DFT results

| Crystal | Symmetry | Theory | Mean Bader basin volume (Ca) [Å³] | Mean Bader basin volume (Ir) [Å³] | Mean Bader basin volume (B) [Å³] | Mean Bader basin volume (O) [Å³] |
|---|---|---|---|---|---|---|
| rhombohedral CaIrB$_2$O$_6$ | R$\bar{3}$ | r2SCAN meta-GGA | 11.7 | 12.1 | 1.6 | 13.2 |